Computed values

In experiments on Cs2Sn2O3 (orthorhombic, Pnma), the density is 4.84 g/cm³. r2SCAN+rVV10 gives Cs₂Sn₂O₃ [No. 199] an E_above_hull of 0.0 meV per atom, an E_coh of 4.06 eV per atom, a mass per unit volume of 5.18 g/cm^3 and a formation enthalpy with spin-orbit coupling of -1.621 eV per atom. Measurements on YF3 (Pnma) find a cohesive energy of 6.14 eV per atom (heats of formation). Measurements on YF3 (orthorhombic YF3 type, Pnma) find a density of 5.069 g/cm³ (X-ray density, X-ray diffraction). DFT-r2SCAN gives YF₃ [No. 165] an E_above_hull of 27 meV per atom, an E_coh of 6.15 eV per atom and a mass per unit volume of 5.28 g/cm^3. DFT-r2SCAN gives LiSrLaTeO6 [F-43m] an E_above_hull of 16 meV per atom, an E_coh of 5.18 eV per atom, a mass per unit volume of 6.24 g/cm^3 and a formation enthalpy with spin-orbit coupling of -2.512 eV per atom. DFT-r2SCAN gives Ag2CuAsS4 [I-4] an E_above_hull of 13 meV per atom, an E_coh of 3.23 eV per atom and a mass per unit volume of 4.77 g/cm^3. DFT-r2SCAN gives Li₄TcH₅ [No. 87] an E_above_hull of 0.0 meV per atom, an E_coh of 2.83 eV per atom and a mass per unit volume of 2.69 g/cm^3. r2SCAN+rVV10 gives C₁₀H₈N₂O₄S [No. 2] an E_above_hull of 248 meV per atom, an E_coh of 5.10 eV per atom and a mass per unit volume of 1.70 g/cm^3. DFT-r2SCAN predicts that LaAl₂B₂₈ [No. 1] has an E_above_hull of 15 meV per atom, an E_coh of 6.10 eV per atom and a mass per unit volume of 3.25 g/cm^3. r2SCAN+rVV10 predicts that Tl₃PaV₂Te₆ [No. 12] has an E_above_hull of 0.0 meV per atom, an E_coh of 3.87 eV per atom, a mass per unit volume of 7.74 g/cm^3 and a formation enthalpy with spin-orbit coupling of -0.612 eV per atom. DFT-r2SCAN gives YNbN₂ [No. 194] an E_above_hull of 0.0 meV per atom, an E_coh of 6.68 eV per atom and a mass per unit volume of 7.16 g/cm^3. r2SCAN+U gives LiFeSiO₄ [No. 7] an E_above_hull of 82 meV per atom and a mass per unit volume of 3.10 g/cm^3. DFT-r2SCAN gives BiNF₃ [No. 15] an E_above_hull of 104 meV per atom, an E_coh of 3.93 eV per atom, a mass per unit volume of 5.45 g/cm^3 and a formation enthalpy with spin-orbit coupling of -1.877 eV per atom. DFT-r2SCAN predicts that CaCuO(AsO₄) [No. 19] has an E_above_hull of 71 meV per atom, an E_coh of 4.57 eV per atom and a mass per unit volume of 4.28 g/cm^3.